Computed values

Within GGA-PBEsol, Fe3CoSn8 (space group P422) (remark: doubtful; another spin order may be lower) is found to have a total spin moment of 1.02 μB/formula unit.
Within r2SCAN+U, rhombohedral SrMnC2O6 (space group R-3c) is found to have a total spin moment of 0.00 μB/formula unit.
Co2Pd2Ni5 (space group C2/m) was studied in HISS (remark: doubtful: the cell isn't fully relaxed), where its total spin moment equals 8.90 μB/formula unit.
Within r²SCAN, monoclinic RuNiS4 (space group P21/c) is found to have a total spin moment of 0.00 μB/formula unit.
Within PBE+D3, zincblende manganese(II) sulfide (remark: D3 may have made this false; in its own antiferromagnetic order) is found to have a total spin moment of 0.00 μB/formula unit.
Within r²SCAN, Y3Sb2Te (space group I4/mmm) is found to have a total spin moment of 0.00 μB/formula unit.
Within r2SCAN+U, tetragonal NiNa2O2 (space group I4/mmm) is found to have a total spin moment of 0.00 μB/formula unit.
Within r2SCAN+rVV10, rhombohedral Zn6HgO7 (space group R3) is found to have a total spin moment of 0.00 μB/formula unit.
tetragonal FeMn2OF5 (space group P-421m) was studied in r2SCAN+U, where its total spin moment equals 0.00 μB/formula unit.
tetragonal PtCoFe (space group I4mm) was studied in DFT-LDA, where its total spin moment equals 4.64 μB/formula unit.
Within LDA (VWN), PtNi3 (space group R-3m) is found to have a total spin moment of 2.14 μB/formula unit.
Within TPSS, orthorhombic Ru2LaKO6 (space group Imm2) is found to have a total spin moment of 3.98 μB/formula unit.
Within r²SCAN, AlPO4 (space group P1) is found to have a total spin moment of 0.00 μB/formula unit.
hexagonal Rh3CaSi2 (space group P6/mmm) was studied in r²SCAN, where its total spin moment equals 0.00 μB/formula unit.
Within BEEF-vdW, orthorhombic VHf2N3 (space group Immm) is found to have a total spin moment of 1.82 μB/formula unit.
trigonal FeSc5Te6 (space group P-31m) was studied in r²SCAN (remark: another spin order may be lower), where its total spin moment equals 2.78 μB/formula unit.
Within r2SCAN+U, CaMn2F6 (space group Ccce) is found to have a total spin moment of 0.00 μB/formula unit.
orthorhombic MnGdLiO3 (space group Cmcm) was studied in r2SCAN+U, where its total spin moment equals 2.00 μB/formula unit.
Within GGA-PBEsol, Ni6Si2B (space group P-62m) is found to have a total spin moment of 0.00 μB/formula unit.
Within r2SCAN+rVV10, cubic Pb6SiO8 (space group F-43m) is found to have a total spin moment of 0.00 μB/formula unit.
tetragonal Ru2Sc4CsTe (space group P4/nmm) was studied in GGA-PBE, where its total spin moment equals 0.98 μB/formula unit.
Within LAK, double perovskite MoNiBa2O6 (space group Fm-3m) (remark: other calculations of this phase find no net moment) is found to have a total spin moment of 2.0 μB/formula unit.
Within r²SCAN, monoclinic Mn5Li3N4 (space group Cm) is found to have a total spin moment of 0.00 μB/formula unit.
Fe5Ge2 (space group Ibam) was studied in r²SCAN (remark: doubtful: it relaxed to a cell whose proportions differ from the given one's by over 8%; another spin order may be lower), where its total spin moment equals 12.87 μB/formula unit.